DFT results

According to r²SCAN, BaSrPd (Imma) has an interband contribution to ε2 at 3 eV of 4.7 and an interband contribution to ε2 at 5 eV of 2.2.

According to r²SCAN, inverse perovskite CInTi3 has an elongation of the equilibrium crystal shape of 1, a flatness of the Wulff construction of 1, a Wulff area fraction of the main facet family of 60.9 %, a weighted surface energy of the Wulff shape of 2.17 J/m2, a formation energy of a 5 nm nanoparticle of -0.380 eV per atom and a Wulff crystal sphericity of 0.93.

At the r²SCAN level, B3LiNaSi (P-3m1) shows a volumetric mass density of 1.80 g/cc, an energy above the convex hull of competing phases of 113 meV/atom and an E_coh of 4.41 eV per atom.

At the WC level, In2Pt intermetallic (I4/mcm) (with the lattice vectors of In2Cu) shows a density of states within about 0.4 eV of the Fermi energy of 0.363 states/eV per atom.

At the r²SCAN level, the barium rhodium antimonide Ba2Rh5Sb4 (Fmmm) shows a N(EF) with SOC of 0.57 per eV per atom.

According to r²SCAN, LaRuIrB2 (I-4m2) has a shear modulus of elasticity of 76.3 GPa, a Young's modulus of elasticity of 192 GPa, a Poisson's ratio of 0.26, a volumetric mass density of 9.53 g/cc, a bulk modulus of elasticity of 126 GPa and an elastic anisotropy index Aᵁ of 2.0.

According to r2SCAN+rVV10, against HSE06's band edges, interstitial H in Sb2F7 (P21/m) has a depth ΔE of the deepest defect level from the closer of Ec and Ev of 2.33 eV, a donor transition level below the conduction band minimum of 2.33 eV, a defect acceptor level above the valence band edge of 3.02 eV and a formation energy of interstitial H⁺ with the Fermi level at the valence band maximum of -2.20 eV.

At the r2SCAN+rVV10 level, the barium yttrium gold telluride BaYAuTe3 (Cmcm) shows a C11 of 86.3 GPa, a C12 of 33.1 GPa, a C13 of 18.5 GPa, a C22 of 61.0 GPa, a C23 of 27.6 GPa and a C33 of 80.3 GPa.

According to r²SCAN, the scandium nickel carbide ScNiC2 (Amm2) has an atomic volume of 10.6 Å³ per atom.

At the r2SCAN+rVV10 level, C4H6CdClN3O3S (P-1) shows a per-atom electron population of the occupied Cl(3p) states of 5.7 and a DOS-weighted average of E − E_VBM over occupied Cl 3p states of -0.89 eV.

At the GGA-PBEsol level, Al2NP (Cm) shows a min. optical phonon freq. at Γ (imag. as negative) of 116.5 1/cm.

At the r2SCAN+rVV10 level, the hafnium tin telluride HfSnTe4 (Cmc21) (remark: doubtful) shows an electron band mass of 0.36 m_0.

At the r2SCAN, quasi-harmonic to first order level, monoclinic aluminum orthoniobate shows a mean linear thermal expansion coefficient at 300 K from r2SCAN of 3.5 10⁻⁶/K, a mean αL (r²SCAN, 300–1000 K) of 4.9 10⁻⁶/K, a Grüneisen γ (300 K, r²SCAN) of 0.79 and a r2SCAN thermal pressure coefficient at 300 K of 1.95 MPa/K.

At the r²SCAN level, La4ScAg intermetallic (P4/mmm) shows a ratio of absorption cross-section to particle volume for a small sphere suspended in water at wavelengths of 400 to 700 nm of 19 μm²/μm³ and a ratio of absorption cross-section to particle volume for a small sphere suspended in water at wavelengths of 700 to 1350 nm of 4.1 μm²/μm³.

According to PBEsol+U, the lanthanum rhodium oxide La4RhO7 (C2/m) has a static dielectric constant κ of 25.5.

At the HSE level, the barium lutetium yttrium sulfide Ba3LuYS6 (R-3c) shows a calculated Eg of 3.20 eV.

At the r²SCAN level, CaLaPd2Ge4 (Amm2) shows a width of the energy range where the principal components of Re ε differ in sign of 0.00 eV and an interband ε2 averaged over 800–2500 nm of 27.

According to r2SCAN+U+rVV10, the magnesium vanadium bromide Mg3VBr8 (R-3m) has a mean Bader atomic volume of magnesium of 5.9 Å3, a mean Bader atomic volume of vanadium of 12.2 Å3 and a mean Bader atomic volume of bromine of 35.7 Å3.

At the r²SCAN level, Mg8RuAg2 intermetallic (C2/m) shows a closest Mg–Ru contact distance of 2.68 Å, a closest Mg–Ag contact distance of 2.79 Å and a Mg–Mg nearest-neighbor distance of 2.86 Å.

According to MS-B86bl, the barium strontium tin oxide BaSr2SnO (P4/mmm) has a ΔHf of -1.42 eV per atom.

According to r2SCAN+rVV10, the rubidium ruthenium chloride RbRuCl6 (Cccm) has a splitting between the top valence band and the next same-spin band of 0.00 eV.

At the r²SCAN level, NdZn3 intermetallic (Pnma) shows a resistivity × MFP, worst axis of 19.0 ×10⁻¹⁶ Ω m².

At the SevenNet-l3i5 (machine-learned potential) level, CdTaNi2 intermetallic (P4/mmm) shows a G_VRH of 23.00 GPa, a Young's modulus (Voigt–Reuss–Hill average) of 64.89 GPa, an elastic stiffness coefficient c11 of 149.3 GPa, an elastic stiffness coefficient c12 of 140.3 GPa, an elastic stiffness coefficient c13 of 92.10 GPa and an elastic stiffness coefficient c33 of 154.1 GPa.

According to r²SCAN, the (110) face of hafnium platinum nitride Hf3PtN (Pnma) has a specific surface energy of 2.30 J/m2.